First-principles data

HgFe12O13Cl12 [Pm, no. 6]; r2SCAN+U+rVV10; unit cell volume 822.7 Å³; number of atoms in the cell 38
Sc2HfCu2 [P-3m1, no. 164]; DFT (LDA); cell volume (Z = 1) 90.58 Å³
TiSnO4 [Pmma, no. 51]; r2SCAN+U; unit cell volume 151.0 Å³; number of formula units Z 2
BaAuCuGe2 [I-4m2, no. 119]; SCAN+rVV10; cell volume 208.6 Å³; number of formula units Z 2
Hg3Te2Br2 [I213, no. 199]; r2SCAN+rVV10; unit cell volume (28 atoms) 877.8 Å³
PdAl [R-3m, no. 166]; DFT-PBEsol; volume of the conventional unit cell (hexagonal axes, Z = 3) 84.56 Å³
Ag2CuAl [P4/mmm, no. 123]; EAM (force field); cell volume (4 atoms) 63.19 Å³; volume per atom 15.80 Å³
Nb3Fe3Ga2C2 [P-4m2]; DFT-PBE; volume of the unit cell (10 atoms) 135.8 Å³; volume per atom 13.58 Å³
Cs2LiTi3F12 [R-3m, no. 166]; r2SCAN+U; unit cell volume (hexagonal axes, Z = 3) 862.9 Å³; volume per atom 15.98 Å³
In4AlPSb4 [R3m, no. 160]; DFT-r2SCAN; volume of the conventional unit cell (hexagonal axes) 962.6 Å³; number of formula units Z 3
Ag2CdGeS4 [Pc, no. 7]; DFT-HSE06; unit cell volume 373.8 Å³; number of formula units Z 2
Y4PdZn [P4/mmm, no. 123]; DFT-HSE06; volume of the unit cell 159.1 Å³; number of formula units Z 1
Li3AgCl4 [R-3m]; DFT-PBEsol; unit-cell volume (hexagonal axes) 418.1 Å³; number of atoms in the cell 24; volume per atom 17.42 Å³
VFeB4 [P6/mmm, no. 191]; DFT-r2SCAN; volume of the unit cell (Z = 1) 46.02 Å³; volume per atom 7.670 Å³
Si4Ge3C [P-43m, no. 215]; DFT-r2SCAN; unit cell volume 144.1 Å³; number of atoms in the cell 8
YPd14In [P4/mmm, no. 123]; DFT-r2SCAN; cell volume (16 atoms) 251.8 Å³
Na5LiO3 [C2/m, no. 12]; DFT-PBE; cell volume V (Z = 4) 488.2 Å³; volume per atom 13.56 Å³
PtPd2Au [C2/m, no. 12]; DFT-r2SCAN; unit cell volume 124.8 Å³; number of atoms in the cell 8; volume per atom 15.60 Å³
TiAuIn2 [P4/mmm, no. 123]; DFT-HSE06; unit cell volume (Z = 1) 76.44 Å³; volume per atom 19.11 Å³
Ti4Ag3Au5 [I4mm, no. 107]; DFT-r2SCAN; unit cell volume (Z = 2) 414.4 Å³
Ru3Ga2Al [Cmmm, no. 65]; PET-OMAD-S (machine-learned potential); unit cell volume (Z = 2) 159.2 Å³
Hf2Ti3N5 [C2/m, no. 12]; DFT-PBEsol; conventional cell volume 204.3 Å³; number of formula units Z 2
LiNi3H4 [Pm-3m, no. 221]; DFT-PBE; cell volume V (Z = 1) 50.96 Å³; volume per atom 6.370 Å³
CdHg4S5 [R3m]; DFT-PBEsol; volume of the conventional unit cell (hexagonal axes) 756.8 Å³; number of atoms in the cell 30
NaGe2N3 [Cmc21, no. 36]; DFT-HSE06; volume of the conventional unit cell (Z = 4) 291.6 Å³
Cs24Th11TiSe36 [Cm, no. 8]; HSEsol; unit cell volume (Z = 2) 5247 Å³
Hf2SeTe3 [P3m1, no. 156]; rVV10; volume of the unit cell 180.6 Å³; number of formula units Z 1; volume per atom 30.09 Å³
Al6GaP4As3 [R3m]; DFT-PBEsol; cell volume (hexagonal axes) 901.0 Å³; number of atoms in the cell 42; volume per atom 21.45 Å³
ZrAsTe [P4/nmm]; r2SCAN+rVV10; volume of the conventional unit cell (Z = 2) 133.7 Å³; volume per atom 22.28 Å³
TaRu16Si15 [Pmmm, no. 47]; DFT-r2SCAN; conventional cell volume (Z = 1) 403.8 Å³
Rb26Si6O25 [P-1, no. 2]; DFT-r2SCAN; conventional cell volume 1233 Å³; number of formula units Z 1; volume per atom 21.64 Å³
tantalum dioxide fluoride (TaO2F) [P42/mmc, no. 131]; DFT-PBE; conventional cell volume 123.0 Å³; number of atoms in the cell 8; volume per atom 15.38 Å³